Simulation summary

Y<sub>3</sub>Ni<sub>4</sub> [#71] / r2SCAN / N(E<sub>F</sub>) 0.74 per eV per atom
Sr2PtCuN [P4/mmm] / r2SCAN / N(E<sub>F</sub>) 0.21 per eV per atom
MnAu14Zn [Amm2] / r2SCAN / N(E<sub>F</sub>) 0.31 per eV per atom
ScCuZn<sub>3</sub> [#11] / r2SCAN / N(E<sub>F</sub>) 0.41 per eV per atom
Ba2HfIrO6 [Fm-3m] / r2SCAN / N(E<sub>F</sub>) 0.36 per eV per atom
Hf<sub>2</sub>TiPd<sub>4</sub>As<sub>4</sub> [#6] / r2SCAN / N(E<sub>F</sub>) 0.13 per eV per atom
MnCo<sub>3</sub>Si<sub>4</sub> [#146] / r2SCAN / N(E<sub>F</sub>) 0.068 per eV per atom
BaSrAuIn [#38] / r2SCAN / N(E<sub>F</sub>) 0.75 per eV per atom
PaRu3 [Pm-3m] / r2SCAN / N(E<sub>F</sub>) 1.01 per eV per atom
Ti<sub>2</sub>CoAl<sub>3</sub> [#194] / r2SCAN / N(E<sub>F</sub>) 0.44 per eV per atom
TiCrC [#189] / r2SCAN / N(E<sub>F</sub>) 0.21 per eV per atom
Zr<sub>4</sub>ZnGa [#124] / r2SCAN / N(E<sub>F</sub>) 0.99 per eV per atom
Zr<sub>4</sub>Rh [#87] / r2SCAN / N(E<sub>F</sub>) 1.03 per eV per atom
FeRhAu [#63] / r2SCAN / N(E<sub>F</sub>) 0.46 per eV per atom
Ba<sub>2</sub>Mg<sub>3</sub>Ag<sub>2</sub> [#12] / r2SCAN / N(E<sub>F</sub>) 0.58 per eV per atom
Ra<sub>2</sub>LaIrO<sub>6</sub> [#225] / r2SCAN / N(E<sub>F</sub>) 0.33 per eV per atom
Ru<sub>3</sub>Ir<sub>5</sub> [#119] / r2SCAN / N(E<sub>F</sub>) 0.88 per eV per atom
Y2Ir3CuGe4 [P-4m2] / r2SCAN / N(E<sub>F</sub>) 0.42 per eV per atom
Fe<sub>3</sub>Sn [#139] / r2SCAN / N(E<sub>F</sub>) 0.58 per eV per atom
AgPdTe<sub>3</sub> [#2] / r2SCAN+rVV10 / N(E<sub>F</sub>) 0.37 per eV per atom
plutonium hexaboride [#221] / r2SCAN / N(E<sub>F</sub>) 0.36 per eV per atom
La6As2Te3Se [C2/m] / r2SCAN+rVV10 / N(E<sub>F</sub>) 0.42 per eV per atom
La<sub>2</sub>Rh<sub>3</sub>SnGe<sub>4</sub> [#115] / r2SCAN / N(E<sub>F</sub>) 0.40 per eV per atom
Ge2IrTe2Se2 [C2/m] / r2SCAN+rVV10 / N(E<sub>F</sub>) 0.34 per eV per atom